Simulation summary

Crystal  Symmetry  Case  Theory  Remark  Result
cryolite-type K3YF6  No. 14  -  DFT (r2SCAN)  -  highest phonon frequency 470 cm-1; highest longitudinal phonon frequency at gamma 470 cm-1; mean phonon frequency 193 cm-1; Debye temperature of the mean phonon frequency 371 K; widest phonon gap 104 cm-1; zero point energy 36.0 meV/atom
Ti5Ru4Au  P4/mmm  99Ru Mössbauer spectrum  DFT (r2SCAN)  -  mean isomer shift against Ru metal 0.05 mm/s
Y2Hf3N6  No. 12  neutral N vacancy  DFT (r2SCAN)  -  change of the net moment by a vacancy 0.00 μB
Co7Ir  Fm-3m  193Ir Mössbauer spectrum  DFT (r2SCAN)  -  isomer shift against Ir metal (Ir) 1.13 mm/s; quadrupole splitting (Ir) 0.00 mm/s
YbGa5  No. 139  negative charge carriers (e⁻)  r2SCAN with spin–orbit coupling  The undoped crystal's own electrons and holes change the coefficient by 10 μV/K or more up to 10²¹ per cm³ at 300 K, up to 10²¹ at 600 K and up to 10²¹ at 900 K, and the second set's often at heavier doping and lower temperature too. Those values hang on the overlap, and on giving electrons and holes the same relaxation time. r2SCAN can close a real gap  Seebeck coefficient at 900 K (doping 1e+18 per cm³) -30 μV/K; Seebeck coefficient at 900 K (doping 1e+19 per cm³) -30 μV/K; Seebeck coefficient at 900 K (doping 1e+20 per cm³) -29 μV/K; Seebeck coefficient at 900 K (doping 1e+21 per cm³) -22 μV/K
CaPd4Ga8  No. 139  -  DFT (r2SCAN)  -  volume 16.3 Å³/atom
HfCuGe  No. 62  -  DFT (PBEsol)  -  shear modulus 78 GPa; Young's modulus 201 GPa
Fe3Pt4Cu  P4/mmm  -  DFT (r2SCAN)  -  net magnetic moment 1.36 μB/atom
SrAg2S2  No. 164  -  DFT (r2SCAN)  -  lattice constant a 4.283 Å; lattice constant c 7.020 Å; density 5.472 g/cm³; mean distance to the nearest neighbour 2.725 Å
Au5In4Sn  No. 87  -  DFT (r2SCAN)  -  electrons per atom (filled shells, Sn 5s) 1.7; band centre from the Fermi level (filled shells, Sn 5s) -7.00 eV; electrons per atom (filled shells, Sn 5p) 2.5; band centre from the Fermi level (filled shells, Sn 5p) -3.47 eV
AgAuCl4  No. 15  Au vacancy, in equilibrium with the host's decomposition products  r2SCAN+rVV10 with HSE06 band edges  further charges may be stable  formation energy with Fermi level at valence band top (charge +1) 2.11 eV; formation energy with Fermi level at valence band top (charge 0) 2.50 eV; formation energy with Fermi level at valence band top (charge -1) 3.63 eV
Ba6IrO2  No. 15  -  r2SCAN+rVV10  -  electrons per atom (filled shells, Ba 5p) 5.9; band centre from the Fermi level (filled shells, Ba 5p) -13.89 eV; electrons per atom (filled shells, Ir 5d) 8.9; band centre from the Fermi level (filled shells, Ir 5d) -1.77 eV; electrons per atom (filled shells, O 2p) 5.2; band centre from the Fermi level (filled shells, O 2p) -3.51 eV
C16H13ClO2  No. 4  -  r2SCAN+rVV10 shifted to the HSE06 gap  -  onset of direct absorption at 1 per μm 3.16 eV; computed onset above band gap 0.28 eV; onset of direct absorption at 10 per μm 3.17 eV; direct absorption at 589 nm 0.00 per μm; efficiency of an ideal solar cell 0.5 μm thick by direct absorption 2.7 %
Sb2Te(0001) (P-3m1) on GeSb2Te4(0001) (R-3m)  -  -  r2SCAN+rVV10  -  shortest distance across 3.54 Å
Bi3(TeO6)(BO3)  P63  N on O's site, site 6c at 0.12 0.58 0.72  r2SCAN with HSE06 band edges  -  transition level above valence band (+3/+2) 0.67 eV; transition level below conduction band (+3/+2) 3.36 eV; transition level above valence band (0/-1) 1.20 eV; transition level below conduction band (0/-1) 2.83 eV
La3As2Te  No. 71  -  r2SCAN+rVV10  -  unscreened plasma energy of free electrons 3.58 eV; lowest plasmon 1.14 eV; width of clear window above plasmon 0.57 eV; sunlight absorbed by an opaque piece 65 %; daylight through a 10 nm film 49 %; width of hyperbolic range 0.00 eV
YRh2Si2  No. 139  -  DFT (r2SCAN)  -  vibrational free energy (50 K) 43 meV/atom; vibrational free energy (100 K) 41 meV/atom; vibrational free energy (200 K) 28 meV/atom; vibrational free energy (298 K) 5 meV/atom; vibrational free energy (600 K) -105 meV/atom; vibrational free energy (1000 K) -310 meV/atom
PdNiCuSn  No. 47  -  MACE-MPA-0 (machine-learned potential)  -  shear modulus (Hill average) 54.57 GPa; Young's modulus (Hill average) 144.3 GPa; Poisson's ratio (Hill average) 0.323; longitudinal speed of sound in a polycrystal 4.585 km/s; transverse speed of sound in a polycrystal 2.346 km/s; elastic Debye temperature 320.6 K
CaAl2As2O7  R32  -  DFT (r2SCAN)  -  field gradient Vzz (Ca) -1.60 ×10²¹ V/m²; field gradient's asymmetry (Ca) 0.00; quadrupole coupling size (Ca) 1.58 MHz; highest NQR line (Ca) 0.338 MHz; field gradient Vzz (Al) -1.45 ×10²¹ V/m²; field gradient's asymmetry (Al) 0.00
Zr6GaSi  No. 200  -  DFT (PBEsol)  -  lowest optical phonon at the zone centre (negative if imaginary) 107.5 cm⁻¹
Rh(111) on TiO2(001) (anatase structure)  -  -  r2SCAN+rVV10  this method failed a lab check: a work of adhesion's change between two substrates  work of separation 1.54 J/m²; work of adhesion (at most twice the metal's surface energy) 1.54 J/m²; contact angle 115 degrees
V3Ru5  No. 65  -  DFT (r2SCAN)  metallic, and in good metals electrons carry most of the heat  bulk over shear modulus 2.41; longitudinal sound speed 6.56 km/s; transverse sound speed 3.39 km/s; mean sound speed 3.80 km/s; Debye temperature 475 K; minimum lattice thermal conductivity 1.3 W/(m K)
CsCl-type ThSe  -  -  DFT (r2SCAN)  -  states at the Fermi level per eV per atom of its element (Th 6d) 0.45; states at the Fermi level per eV per atom of its element (Th 5f) 0.27; states at the Fermi level per eV per atom of its element (Se 4p) 0.015
Ca(BF4)2  No. 12  valence-band holes  HSE06 with spin–orbit coupling  The holes are so heavy that they may hop rather than move in bands, which the calculation assumes  Seebeck coefficient at 600 K (doping 1e+18 per cm³) 879 μV/K; Seebeck coefficient at 600 K (doping 1e+19 per cm³) 680 μV/K; Seebeck coefficient at 600 K (doping 1e+20 per cm³) 482 μV/K; Seebeck coefficient at 600 K (doping 1e+21 per cm³) 284 μV/K